Simulation summary

We ran r²SCAN on tetragonal Nb2ZrN (No. 129) and found that its N(E) within ~0.4 eV of E_F is 0.735 states/eV per atom.
We ran MS1 on Cd(Mg) (next to 9 Mg and 3 Zr) in rhombohedral Zr2Mg3 (No. 166) (8.33% Cd doping) and found that its N(E) within ~0.4 eV of E_F is 0.733 states/eV per atom.
We ran HSE on Sr4Co5Pd3Sn2Ge6 (Fmm2) and found that its N(E) within ~0.4 eV of E_F is 0.328 states/eV per atom, its spin polarisation near the Fermi level is -1.65 % and its maximum local spin moment is 1.962 μB.
When Mo substituting for Hf (13-fold site) in Hf6CoGa2 (P-62m) (8.33% Mo) is calculated with r²SCAN, the N(E) within ~0.4 eV of E_F is 0.815 states/eV per atom.
We ran LDA on Zn(Sn) in tetragonal Sn2GaMg9 (No. 123) (1/8 substitution) and found that its N(E) within ~0.4 eV of E_F is 0.355 states/eV per atom.
When a neutral La vacancy (next to 3 As, 2 Bi and 1 Sb) in La4As2SbBi (P2/m) (32-atom cell) is calculated with GGA-PBEsol, the N(E) within ~0.4 eV of E_F is 0.408 states/eV per atom.
We ran LDA on FeRh2S4 (P-1) and found that its N(E) within ~0.4 eV of E_F is 0.591 states/eV per atom and its maximum local spin moment is 0.975 μB.
When Hf2Ti6C5 (Cm) is calculated with r2SCAN+SOC, the N(E) within ~0.4 eV of E_F is 0.460 states/eV per atom.
We ran OFR2 on V(Al) (q = 0) (next to 2 Al, 4 As and 2 Sb) in monoclinic ordered AlAs0.5Sb0.5 (No. 8) (32 atoms/cell) and found that its N(E) within ~0.4 eV of E_F is 0.367 states/eV per atom.
When trigonal SnMo3S7Te (No. 156) is calculated with r²SCAN, the N(E) within ~0.4 eV of E_F is 0.081 states/eV per atom.
When P(B) in CrB-type NiB (1/12 substitution) is calculated with GGA-PBEsol, the N(E) within ~0.4 eV of E_F is 0.372 states/eV per atom.
When trigonal Pt3SnS4Se4 (No. 156) is calculated with rVV10, the N(E) within ~0.4 eV of E_F is 0.188 states/eV per atom.
We ran HSEsol on orthorhombic Ga4Pd3IrCa2 (No. 21) and found that its N(E) within ~0.4 eV of E_F is 0.330 states/eV per atom.
When Re(Ti) in hexagonal Ti3Se4 (No. 176) (1/12 substitution) is calculated with v2-sregTM, the N(E) within ~0.4 eV of E_F is 0.626 states/eV per atom.
We ran HSE12s on orthorhombic Co5IrSc6 (No. 65) (ε_[001] = +3%, uniaxial) and found that its N(E) within ~0.4 eV of E_F is 0.408 states/eV per atom, its spin polarisation near the Fermi level is -12.14 % and its maximum local spin moment is 1.606 μB.
We ran GGA-PBEsol on a neutral Sr interstitial in Sr2AuGa4Ge3 (P-4m2) (40-atom cell) and found that its N(E) within ~0.4 eV of E_F is 0.323 states/eV per atom.
We ran GGA-PBEsol on hexagonal CrBaS3 (No. 194) and found that its N(E) within ~0.4 eV of E_F is 0.599 states/eV per atom, its spin polarisation near the Fermi level is 54.39 % and its maximum local spin moment is 1.639 μB.
We ran r²SCAN on Co substituting for Ru (site 2 of 2) in RuCu3O6 (R-3) (1 in 4) and found that its N(E) within ~0.4 eV of E_F is 0.437 states/eV per atom, its spin polarisation near the Fermi level is -19.10 %, its total magnetic moment per cell is 2.97 μB and its maximum local spin moment is 1.288 μB.
We ran GGA-PBEsol on tetragonal CoSi2 (No. 140) and found that its N(E) within ~0.4 eV of E_F is 0.360 states/eV per atom.
When La(Y) in tetragonal CuYP (No. 109) (1/10 substitution) is calculated with r2SCAN+SOC, the N(E) within ~0.4 eV of E_F is 0.394 states/eV per atom.
When orthorhombic Pd2Mn (No. 62) is calculated with TM, the N(E) within ~0.4 eV of E_F is 0.506 states/eV per atom and the maximum local spin moment is 3.864 μB. Experiment gives it an ordered moment of 4 μB (orthorhombic, powder, for Mn, sample with 32 at% Mn, neutron diffraction).
We ran r²SCAN on Co(Fe) in orthorhombic Fe2RbTe3 (No. 20) (1/8 substitution) (remark: doubtful: the cells may differ in a second way, such as a distortion that only some of them made, so their differences needn't come from the stated change) and found that its N(E) within ~0.4 eV of E_F is 0.423 states/eV per atom.
We ran HISS on Ga(Fe) in CuAl2-type Fe2B (1/16 substitution) and found that its N(E) within ~0.4 eV of E_F is 0.225 states/eV per atom, its spin polarisation near the Fermi level is -5.64 %, its total magnetic moment per cell is 39.59 μB and its maximum local spin moment is 2.986 μB.
We ran LDA on rhombohedral SnGa3Co4 (No. 166) and found that its N(E) within ~0.4 eV of E_F is 0.680 states/eV per atom, its spin polarisation near the Fermi level is 5.94 % and its maximum local spin moment is 0.449 μB.
We ran r2SCAN+rVV10+SOC on Br(Se) in hexagonal ordered ScSe0.5S0.5 (No. 194) (1/8 substitution) and found that its N(E) within ~0.4 eV of E_F is 0.412 states/eV per atom.
We ran GGA-PBEsol on C(i) (q = 0) in tetragonal AlPd3 (No. 140) (32 atoms/cell) and found that its N(E) within ~0.4 eV of E_F is 0.427 states/eV per atom.
We ran GAM on monoclinic Ga3Zr5HfN3 (No. 8) and found that its N(E) within ~0.4 eV of E_F is 0.377 states/eV per atom.
We ran r²SCAN on tetragonal In5RuLa (No. 123) and found that its N(E) within ~0.4 eV of E_F is 0.410 states/eV per atom.
We ran rVV10 on Cl(Se) (next to 1 Mo and 2 V) in orthorhombic VMoSe4 (No. 51) (6.25% Cl doping) and found that its N(E) within ~0.4 eV of E_F is 0.518 states/eV per atom, its spin polarisation near the Fermi level is -3.42 % and its maximum local spin moment is 0.474 μB.
When monoclinic MoNbAs2 (No. 7) (superlattice, 2/2 stacking) is calculated with r²SCAN, the N(E) within ~0.4 eV of E_F is 0.494 states/eV per atom, the modulus of rigidity (Hill average) is 102.2 GPa, the Hill-averaged Young's modulus is 258.4 GPa, the polycrystalline Poisson's ratio ν (Hill average) is 0.265, the aggregate compressional wave velocity V_P is 6.183 km/s and the v_t (polycrystal) is 3.498 km/s.
We ran r²SCAN on orthorhombic Hg8TaZr7 (No. 69) (close dopant pair) and found that its N(E) within ~0.4 eV of E_F is 0.837 states/eV per atom and its energy change ΔE on forming the pair from isolated defects is -0.041 eV.
When Na(Sr) in orthorhombic CuSrO2 (1/8 substitution) is calculated with GGA-PBEsol, the N(E) within ~0.4 eV of E_F is 0.167 states/eV per atom.